Calculations on CeMg2Si2 (P4/mmm) with HSE yield a calculated band gap of 0.00 eV.

Calculations on CuMg4O10V2 (C2) with HSE yield a calculated least direct gap of 2.41 eV, a density of 3.87 g/cm³ and an energy above competing phases of 87 meV/atom.

Calculations on Ga2Pd7Sr3 (R-3m) with r²SCAN yield a colour CIELAB (L*) of 80, a colour CIELAB (a*) of -2, a colour CIELAB (b*) of 6 and a colour CIELAB (C*) of 6.

With r²SCAN, we obtain for CdHg2S2Se (Cmc2_1) a lowest optical phonon at the zone centre (negative if imaginary) of 23.04 cm⁻¹.

Calculations on KO5PuV (C2/c) with HSE yield a calculated least direct gap of 2.64 eV.

Calculations on interstitial H (H_i) in AuKS5 (Ibam) with HSE yield a transition level above valence band (+1/0) of 1.01 eV, a transition level below conduction band (+1/0) of 1.61 eV, a transition level above valence band (0/-1) of 1.34 eV and a transition level below conduction band (0/-1) of 1.27 eV.

With r²SCAN, we obtain for Ca2MgZn2 (C2/c) a field gradient Vzz (Ca) of 1.47 ×10²¹ V/m², a field gradient's asymmetry (Ca) of 0.72, a quadrupole coupling size (Ca) of 1.45 MHz, a highest NQR line (Ca) of 0.294 MHz, a field gradient Vzz (Mg) of -0.59 ×10²¹ V/m² and a field gradient's asymmetry (Mg) of 0.94.

With r2SCAN+rVV10, we obtain for hexagonal Si2V a density of states within about 0.2 eV of the Fermi level of 0.541 states/eV per atom.

With r²SCAN, we obtain for MgPtRuZr (F-43m) an electrons per atom (filled shells, Zr 4d) of 3.0, a band centre from the Fermi level (filled shells, Zr 4d) of -3.13 eV, an electrons per atom (filled shells, Ru 4d) of 7.7, a band centre from the Fermi level (filled shells, Ru 4d) of -2.15 eV, an electrons per atom (filled shells, Pt 5d) of 9.0 and a band centre from the Fermi level (filled shells, Pt 5d) of -4.27 eV.

Calculations on O'3-NaNiO2 (C2/m) (at 600 K) with r2SCAN+U yield a lattice thermal conductivity within one 100 nm grain (a) of 5.0 W/(m K), a lattice thermal conductivity within one 100 nm grain (b) of 12 W/(m K) and a lattice thermal conductivity within one 100 nm grain (c) of 3.1 W/(m K).

Calculations on Pd2ZnZr3 (P4/mmm) with r²SCAN yield an interband ε2 (0.5 eV) of 108, an interband ε2 (0.75 eV) of 65, an interband ε2 (1 eV) of 31, an interband ε2 (1.25 eV) of 28, an interband ε2 (1.5 eV) of 21 and an interband ε2 (2 eV) of 15.

Calculations on Be2H10Si5 (P-1) with HSE yield a calculated least direct gap of 3.42 eV.

With GGA-PBEsol, we obtain for F6IrNa (R-3) (remark: doubtful: it relaxed to a cell whose proportions differ from the given one's by over 8%) a calculated band gap of 0.00 eV.

Calculations on Bi2GeTe4 (R-3m) (-1.5% uniaxial strain along [0001]) with GFN1-xTB (tight binding) yield a lowest optical phonon at the zone centre (negative if imaginary) of -151.8 cm⁻¹.

Calculations on the (100) face of ordered Mg0.5Hg0.5S (Pna2_1) (3.5 Å film) with HSE06+BSE yield a binding energy of the lowest direct exciton of 1.238 eV and an energy of the lowest bright exciton of 1.853 eV.

With r2SCAN with HSE06 band edges, we obtain for O vacancy in BaZn3Sn4O12 (Im-3) (remark: further charges may be stable) a zero phonon line (hole capture at charge 0) of 2.63 eV, a relaxation energy (hole capture at charge 0) of 0.91 eV, a mean phonon energy (hole capture at charge 0) of 45 meV, a lower bound on the Huang Rhys factor (hole capture at charge 0) of 20.3, a classical barrier to nonradiative capture (hole capture at charge 0) of 0.82 eV and an emission peak if radiative (hole capture at charge 0) of 1.72 eV.

With r2SCAN+rVV10, we obtain for La4Se3 (R-3m) an absorption of a small sphere in water (400 to 700 nm) of 33 μm²/μm³ and an absorption of a small sphere in water (700 to 1350 nm) of 12 μm²/μm³.

With GGA-PBEsol, we obtain for Cu2Na4PSb (Amm2) a lowest optical phonon at the zone centre (negative if imaginary) of 81.38 cm⁻¹.

Calculations on Fe6GdO34P8Rb7 (P-1) with r2SCAN+U yield a field gradient Vzz (Gd) of -6.36 ×10²¹ V/m², a field gradient's asymmetry (Gd) of 0.98, a quadrupole coupling size (Gd) of 195 MHz and a highest NQR line (Gd) of 112 MHz.

With r2SCAN+U, we obtain for CrGeO6V (P4_2nm) (at 300 K) a frequency below which heat is carried (50%) of 107 cm-1 and a frequency below which heat is carried (90%) of 291 cm-1.

Calculations on InMoN2 (C2/m) (no spin) with r²SCAN yield a density of 7.81 g/cm³, a cohesive energy of 4.68 eV/atom and a states at Fermi level of 0.10 per eV per atom.

Calculations on MnScSe5Sr2 (Cmc2_1) with r2SCAN+rVV10 yield a mean Bader basin volume (Sr) of 19.0 Å³, a mean Bader basin volume (Mn) of 13.2 Å³, a mean Bader basin volume (Sc) of 11.0 Å³ and a mean Bader basin volume (Se) of 33.3 Å³.

With r²SCAN, we obtain for AlCu3Ti2 (P6_3/mmc) a width of hyperbolic range of 0.00 eV and a mean interband ε2 from 800 to 2500 nm of 45.

With r²SCAN, we obtain for the 121Sb Mössbauer spectrum of hexagonal Li3Sb (P63/mmc) an isomer shift against InSb (Sb) of 2.03 mm/s, a quadrupole coupling (Sb) of -1.42 mm/s, a field gradient Vzz (Sb) of 3.24 ×10²¹ V/m² and a field gradient's asymmetry (Sb) of 0.00.